First-principles data

Ag2BiAsS4 [Imma]
functional: DFT (r2SCAN)
distance between the nearest arsenic and sulfur atoms: 2.65 angstrom
distance between the nearest silver and sulfur atoms: 2.69 angstrom
distance between the nearest bismuth and sulfur atoms: 2.79 angstrom

RhFeHf₂ [P4/mmm]
functional: DFT (r2SCAN)
distance between the nearest hafnium and iron atoms: 2.74 angstrom
distance between the nearest hafnium and rhodium atoms: 2.81 angstrom